First-principles data

Crystal & Space group & Theory & Result \\
\hline
SrCaBe2O4 & P2_1, no. 4 & r2SCAN+rVV10 & unit-cell volume 174.1 Å³; number of formula units Z 2 \\
Si3C & P3m1, no. 156 & PET-OMat-S (machine-learned potential) & unit-cell volume 59.06 Å³; number of atoms in the cell 4 \\
Sm8Pd7PbSb16 & I-4m2, no. 119 & r2SCAN & unit-cell volume 1572 Å³; number of atoms in the cell 64 \\
Ti5N6 & P3 & r2SCAN & unit-cell volume 783.9 Å³; number of atoms in the cell 77 \\
GeNb3C3Sn & R3m, no. 160 & HSE06 & unit-cell volume (hexagonal axes, Z = 3) 389.1 Å³ \\
HfTiCSi & Pm, no. 6 & r2SCAN & unit-cell volume (Z = 2) 112.8 Å³ \\
ordered InAl0.25Ga0.75O3 & R3, no. 146 & MACE-MPA-0 (machine-learned potential) & unit-cell volume (hexagonal axes, 60 atoms) 672.8 Å³ \\
CsSrF3 & Pnma, no. 62 & r2SCAN & unit-cell volume (20 atoms) 428.8 Å³; volume per atom 21.44 Å³ \\